Calculations on Ru-99 Mossbauer data on Sc₅Ru in C2/m with r2SCAN meta-GGA yield an isomer shift against Ru metal (Ru) of 0.05 mm/s, a quadrupole coupling (Ru) of 0.44 mm/s, a field gradient Vzz (Ru) of 5.69 ×10²¹ V/m² and a field gradient's asymmetry (Ru) of 0.72.